Compound, Symmetry, Case, Functional, Remark, Result
orthorhombic Na2PdO2, Immm, Pd monovacancy, r2SCAN with HSE06 band edges, further charges may be stable, (0/−1) acceptor level above the valence band 0.96 eV; (0/−1) acceptor level below the conduction band 2.15 eV; (−1/−2) double acceptor level above the valence band 2.12 eV; (−1/−2) double acceptor level below the conduction band 0.99 eV
wurtzite ZnO, -, complex formed by a Sn-on-Zn substitution and an Ag-on-Zn substitution, PBE0, at or just beyond a band edge in HSE06, (+1/0) donor level above the valence band 3.10 eV; (+1/0) donor level below the conduction band 0.11 eV
cubic ordered In0.875Al0.125P, F-43m, P-on-Al antisite, DFT-HSE06, -, (+2/+1) double donor level above the valence band 0.86 eV; (+2/+1) double donor level below the conduction band 0.84 eV; (+1/0) donor level above the valence band 1.04 eV; (+1/0) donor level below the conduction band 0.66 eV
cubic Y2O3, -, complex formed by an O monovacancy and a Ca-on-Y substitution, PBE0, -, (+1/0) donor level above the valence band 3.85 eV; (0/−1) acceptor level above the valence band 5.00 eV
triclinic SrBi6O4(PO4)4, P-1, Li-on-Sr substitution, DD-RSH-CAM, further charges may be stable, (0/−1) acceptor level above the valence band 1.17 eV; (0/−1) acceptor level below the conduction band 4.88 eV
glassy Si40N40O20, -, "holes trapped by the film itself, mean over sites", DFT-r2SCAN, the same calculation in HSE06 failed its lab check in oxides; a learned potential made the glass, (+1/0) donor level above the valence band -0.09 eV
Na2Ge3P3, C2/m, "O on P's site, site 4i at 0.25 0 0.8", r2SCAN with HSE06 band edges, -, (+1/−1) transition level above the valence band 1.06 eV; (+1/−1) transition level below the conduction band 0.66 eV
rock-salt CaO, -, Cl-on-O substitution, r2SCAN with HSE06 band edges, further charges may be stable, (+1/0) donor level above the valence band 5.27 eV; (+1/0) donor level below the conduction band 0.04 eV